DFT results

| Formula | Space group | Theory | Unit cell volume (hexagonal axes) [Å³] | Number of formula units Z |
|---|---|---|---|---|
| MgGa$_{2}$GeN$_{4}$ | R3m | r2SCAN meta-GGA | 280.6 | 3 |